DFT results

NaCoS2 (P-3m1) | PBE | unit-cell volume (4 atoms) 65.80 Å³